Calculated properties

Q: What does r2SCAN+rVV10 give for C15H9F3O2 (P21)?
A: The E_hull is 294 meV/atom, the E_coh per atom is 5.32 eV atom⁻¹ and the crystal density is 1.57 g/cc.